DFT results

## CrMo5W2 [P2/m, monoclinic]
r2SCAN results
volume: 15.3 Å³/atom